PET-OMAD-S (machine-learned potential) gives trigonal SnPb2S2Se (P3m1, #156) a unit cell volume (Z = 1) of 155.5 Å³.
r²SCAN predicts that Be2Al8SiO16 (R3m) has a unit cell volume (hexagonal axes) of 703.1 Å³, a number of atoms in the cell of 81 and a volume per atom of 8.680 Å³.
r²SCAN+rVV10 gives monoclinic Sc3SbSe2 (C2/c, #15) a unit cell volume of 523.2 Å³ and a number of formula units Z of 4.
PBEsol gives orthorhombic V4MgCaO10 (Amm2, #38) a unit cell volume (Z = 2) of 425.9 Å³.
LDA gives GaP a unit cell volume (Z = 4) of 157.7 Å³.
SOGGA11 gives monoclinic BiLaNa2Se4 (P2/m, #10) a unit cell volume of 227.5 Å³ and a number of formula units Z of 1.
HSE06 gives CdSn2O5 (Cmcm) a unit cell volume (32 atoms) of 447.7 Å³.
GFN1-xTB (tight binding) gives rock salt GaAs (Fm-3m, #225) a unit cell volume (Z = 4) of 157.2 Å³ and a volume per atom of 19.65 Å³.
HSE06 predicts that Sn2Ge3 (Imm2) has a unit cell volume (20 atoms) of 552.1 Å³.
r²SCAN gives tetragonal ZnPdNa (P4/nmm, #129) a unit cell volume of 642.0 Å³, a number of formula units Z of 10 and a volume per atom of 21.40 Å³.
r²SCAN predicts that MoNiGa (Imma) has a unit cell volume (12 atoms) of 155.3 Å³.
r²SCAN+D3(BJ)-ATM predicts that tetragonal Zn3CdTe4 (P-4m2, #115) has a unit cell volume of 237.8 Å³ and a number of formula units Z of 1.